Simulation summary

We ran r2SCAN with HSE06 band edges on a vacant fluorine site in tetragonal BaCuSF (P4/nmm, #129) and found that its spectral width of the emission at room temperature (h⁺ capture, initial q = 0) is 0.44 eV.
When substitutional lithium on the yttrium site in cubic Y2O3 (Ia-3, #206) (8a position (0, 0, 0), optimal growth conditions for forming this defect) is calculated with r2SCAN with HSE06 band edges, the formation energy with the Fermi level at midgap is 1.00 eV.
When orthorhombic Y2Te3 (Immm, #71) (temperature: 300, bands: hse06, carriers: electrons, doping: 19) is calculated with AMSET without the carriers' screening of phonons (r2SCAN's bands fitted to HSE06's, with spin-orbit coupling), the n-type Seebeck coefficient S (10¹⁹ cm⁻³, 300 K, AMSET) is -228 μV/K, the maximum n-type power factor at room temperature (AMSET) is 9.4 μW/(cm K²), the maximum n-type power factor along the best axis at room temperature (AMSET) is 11.0 μW/(cm K²), the AMSET peak σS² along the most favourable axis divided by σS² along the least favourable axis at equal n-type doping and 300 K is 1.4 and the maximum n-type thermoelectric figure of merit at room temperature for an assumed κL is 0.20.
When tetragonal Sc2CrZnC (P4/mmm, #123) is calculated with DFT-r2SCAN, the magnetic moment per atom is 0.45 μ_B/atom.
We ran HISS on triclinic Ru2O2IBr3 (P1, #1) and found that its calculated band-gap energy is 0.00 eV.
When triclinic In2AlGaS4 (P1, #1) is calculated with PET-OMAD-S (machine-learned potential), the atomic volume is 23.6 Å³ per atom.
When cubic NiO is calculated with BEEF-vdW, the elastic stiffness c33 is 318 GPa, the elastic stiffness c44 is 62.5 GPa and the elastic stiffness c66 is 62.5 GPa. Measurements on it find a C44 of 105 GPa (NaCl-type, 296 K).
We ran HSE06 + SOC on conduction-band electrons in hexagonal Pd2Ge (P-62m, #189) and found that its Seebeck coefficient (1e+18 cm⁻³ doping, 900 K) is 8 μV/K, its Seebeck coefficient (1e+19 cm⁻³ doping, 900 K) is 8 μV/K, its Seebeck coefficient (1e+20 cm⁻³ doping, 900 K) is 8 μV/K and its Seebeck coefficient (1e+21 cm⁻³ doping, 900 K) is 7 μV/K.
When Bi2O2(SO3) (P1) is calculated with DFT-r2SCAN, the εs is 33.9.
We ran r2SCAN+rVV10 on non-crystalline Hf0.79La0.21OxNy (N/(N+O) = 0.07) (remark: a learned potential made the glass; this method failed its lab check; its conductivities tend to be low) and found that its Allen-Feldman thermal conductivity at 100 K is 0.397 W/(m K), its Allen-Feldman thermal conductivity at 150 K is 0.534 W/(m K), its Allen-Feldman thermal conductivity at 200 K is 0.636 W/(m K), its Allen-Feldman thermal conductivity at 250 K is 0.708 W/(m K), its Allen-Feldman thermal conductivity at 400 K is 0.823 W/(m K) and its Allen-Feldman thermal conductivity at 500 K is 0.858 W/(m K).
When half-Heusler TiIrAs (F-43m) is calculated with DFT-r2SCAN, the electron DOS effective mass is 0.52 mₑ, the 300 K effective density of conduction-band states NC is 9.3e+18 per cm³, the energy separation to the next conduction band is 0.71 eV, the hole effective mass is 0.76 mₑ, the density-of-states mass md* for holes is 2.7 mₑ and the effective density of states at the valence band edge at room temperature is 1.1e+20 per cm³.
When trigonal Sc6O (P-31m, #162) is calculated with DFT-r2SCAN, the atomic volume is 20.9 Å³ per atom.
We ran DFT-r2SCAN on orthorhombic VGaSn (Pnma, #62) and found that its V-site Vzz is 2.80 ×10²¹ V/m², its EFG asymmetry parameter η at the V site is 0.32, its magnitude of the V quadrupole coupling constant is 3.52 MHz, its highest NQR transition frequency for V is 0.747 MHz, its Ga-site Vzz is 12.0 ×10²¹ V/m² and its EFG asymmetry parameter η at the Ga site is 0.59.
When orthorhombic MgVO3 (Cmcm, #63) is calculated with r2SCAN+U, the largest on-site spin moment (sphere-integrated) is 0.72 Bohr magnetons.
We ran DFT-r2SCAN on tetragonal GdRuSi (P4/nmm, #129) and found that its interband contribution to ε2 at 0.5 eV is 27, its interband contribution to ε2 at 0.75 eV is 29, its interband contribution to ε2 at 1 eV is 23, its interband contribution to ε2 at 1.25 eV is 21, its interband contribution to ε2 at 1.5 eV is 17 and its interband contribution to ε2 at 2 eV is 15.
When tetragonal Ca2MgNi4As3 (P-4m2, #115) is calculated with DFT-r2SCAN, the bulk elastic modulus is 102 GPa.
We ran r2SCAN with HSE06 band edges on substitutional molybdenum on the vanadium site in tetragonal LaVO4 (remark: further charges may be stable) and found that its (+1/0) thermodynamic transition level above the valence band edge is 3.61 eV and its (+1/0) thermodynamic transition level below the conduction band edge is 0.98 eV.
We ran DFT-r2SCAN on tetragonal Cu2ZnO4 (I41/amd, #141) and found that its average LO phonon energy is 49 meV.
When cubic Ag7Au (Fm-3m, #225) is calculated with DFT-r2SCAN, the average Ag Bader charge is 0.05 e and the average Au Bader charge is -0.37 e.
We ran PBEsol+D3(BJ) on KGaSnS4 (I-4) and found that its elastic stiffness c33 is 25.77 GPa, its elastic stiffness c44 is 8.24 GPa, its ν (Hill average) is 0.287, its longitudinal sound speed in the polycrystalline material is 3.316 km/s, its transverse acoustic velocity vT in polycrystalline form is 1.814 km/s and its θD from elastic constants is 203.5 K.
We ran Stillinger-Weber (force field) on trigonal HgZn2S3 (P3m1, #156) and found that its lowest optical-branch frequency at the BZ center (negative for an imaginary mode) is 56.31 1/cm.
We ran r2SCAN with the gap of HSE06, with independent particles on rhombohedral MgB9N (R-3m, #166) and found that its largest principal value of the long-wavelength refractive index n∞ is 2.68 and its WDD single-effective-oscillator energy Eo is 6.6 eV.
When P-4m2 CdZnTe2(100) [zincblende (110)] on P6/mmm Li3N(10-10) is calculated with r2SCAN+rVV10 with HSE06 band edges, the ΔEv (CdZnTe2 relative to Li3N) is -0.57 eV and the ΔEc (CdZnTe2 relative to Li3N) is -1.05 eV.
We ran r2SCAN shifted to the HSE06 gap on olivine-type Mn2SiS4 and found that its calculated E_onset − Eg is 0.57 eV, its direct absorption edge (α = 10 μm⁻¹) is 3.57 eV, its direct optical absorption coefficient α at λ = 589 nm is 0.00 per μm and its photovoltaic efficiency limit of a 0.5 μm film from direct optical transitions is 3.4 %.